triclinic C17H16N2O4S (space group P-1) | r2SCAN+rVV10 | E above hull 198 meV per atom | cohesive energy 5.04 eV/atom | calculated density 1.54 g/cm3
orthorhombic barium bromate (space group Fdd2) | r²SCAN | E above hull 131 meV per atom | cohesive energy 3.15 eV/atom | calculated density 4.00 g/cm3
monoclinic Ba2VI6 (space group P2_1/c) | r2SCAN+U+rVV10 | E above hull 7 meV per atom | calculated density 5.10 g/cm3 | DFT+SOC formation energy -1.630 eV/atom
tetragonal CsAg2AsO4 (space group I-42m) | r²SCAN | E above hull 5 meV per atom | cohesive energy 3.70 eV/atom | calculated density 6.02 g/cm3